| Formula | Symmetry | Theory | Result |
|---|---|---|---|
| ZrOsTe | F-43m | DFT (PBE) | volume of the unit cell (Z = 4) 256.9 Å³; volume per atom 21.41 Å³ |
| O9Si3SrTi | P-6c2, no. 188 | DFT (r2SCAN) | volume of the unit cell 360.9 Å³; number of formula units Z 2; volume per atom 12.89 Å³ |
| Ni3O4 | Cmmm | r2SCAN+U+rVV10 | volume of the unit cell 137.2 Å³; number of atoms in the cell 14; volume per atom 9.800 Å³ |
| β-tin | - | CHGNet 0.3.0 (machine-learned potential) | volume of the unit cell 120.5 Å³; number of atoms in the cell 4 |
| rock-salt PbSe | Fm-3m | PBEsol+SOC | volume of the unit cell 225.7 Å³; number of atoms in the cell 8; volume per atom 28.22 Å³ |
| In2AlN3 | P-3m1 | DFT (r2SCAN) | volume of the unit cell 67.11 Å³; number of formula units Z 1 |
| 1T-PtS2 | P-3m1 | rVV10 | volume of the unit cell 57.29 Å³; number of formula units Z 1 |
| HfO4Zr | I41/a, no. 88 | PET-OMAD-S (machine-learned potential) | volume of the unit cell 263.5 Å³; number of formula units Z 4; volume per atom 10.98 Å³ |
| C2Hf3S2Sc | P3m1, no. 156 | SevenNet-0 (machine-learned potential) | volume of the unit cell 119.6 Å³; number of atoms in the cell 8; volume per atom 14.94 Å³ |
| Ga4MoVZr | I-4m2, no. 119 | r2SCAN+SOC | volume of the unit cell (Z = 2) 219.2 Å³ |
| pyrochlore lanthanum stannate | - | DFT (r2SCAN) | volume of the unit cell (Z = 8) 1235 Å³; volume per atom 14.03 Å³ |
| FeMnNi5Pt | Pmmm, no. 47 | SevenNet-0 (machine-learned potential) | volume of the unit cell (Z = 1) 94.78 Å³ |
| AgPb3 | I4/mmm | EAM (force field) | volume of the unit cell (8 atoms) 214.1 Å³ |
| Co3Na4O8 | P1, no. 1 | DFT (r2SCAN) | volume of the unit cell 210.4 Å³; number of formula units Z 1 |
| A15 triniobium tin | Pm-3n, no. 223 | DFT (r2SCAN) | volume of the unit cell 149.0 Å³; number of atoms in the cell 8; volume per atom 18.63 Å³ |
| La2ScZrN4 | Pmma | DFT (r2SCAN) | volume of the unit cell 230.9 Å³; number of atoms in the cell 16 |
| CdIn2S4 (cadmium indium sulfide) | Fd-3m, no. 227 | r2SCAN0 | volume of the unit cell 1280 Å³; number of formula units Z 8 |
| TaAs2 | C2/m | mBEEF | volume of the unit cell (12 atoms) 210.0 Å³ |
| CrO10Si4Sr | P4/ncc, no. 130 | DFT (r2SCAN) | volume of the unit cell (64 atoms) 869.5 Å³ |
| AgK4Pu3S8 | C2/m, no. 12 | r2SCAN+rVV10 | volume of the unit cell (32 atoms) 822.1 Å³; volume per atom 25.69 Å³ |
| Ag2BaSe2SiTe2 | C2, no. 5 | DFT (r2SCAN) | volume of the unit cell (Z = 2) 470.9 Å³ |
| GaTaY | P4/nmm, no. 129 | PET-MAD-S 1.6 (machine-learned potential) | volume of the unit cell 133.5 Å³; number of formula units Z 2 |
| Lu2WO6 | P212121 | DFT (r2SCAN) | volume of the unit cell (Z = 4) 447.8 Å³ |
| KAsO3 (potassium metaarsenate) | I4132, no. 214 | DFT (r2SCAN) | volume of the unit cell 488.4 Å³; number of formula units Z 8 |
| CdCuO2 | P21/m, no. 11 | DFT (PBE) | volume of the unit cell (8 atoms) 110.9 Å³; volume per atom 13.87 Å³ |
| InLaO6Te | P-31c, no. 163 | DFT (r2SCAN) | volume of the unit cell (18 atoms) 259.6 Å³ |
| CdGeLi2S4 | I-42m, no. 121 | DFT (r2SCAN) | volume of the unit cell (Z = 2) 338.2 Å³ |
| BiLa2Te | Cmme, no. 67 | hybrid DFT (HSE06) | volume of the unit cell (Z = 8) 1122 Å³ |
| AuLi2Sn | F-43m, no. 216 | PW91 | volume of the unit cell (16 atoms) 280.5 Å³; volume per atom 17.53 Å³ |
| TiO2 (titanium dioxide) | P3221, no. 154 | Buckingham (force field) | volume of the unit cell (Z = 3) 192.6 Å³ |
| Ta2WTiSi4 | Pmm2 | DFT (PBEsol) | volume of the unit cell 120.9 Å³; number of formula units Z 1 |
| PdSn | Pnma, no. 62 | DFT (r2SCAN) | volume of the unit cell (8 atoms) 155.6 Å³ |